With r2SCAN+rVV10 with HSE06 band edges, we obtain for SrTiO3 (110) grown on PbTi3O7 (100) a VBM of SrTiO3 relative to PbTi3O7 of -0.902 eV and a CBM of SrTiO3 relative to PbTi3O7 of -0.853 eV.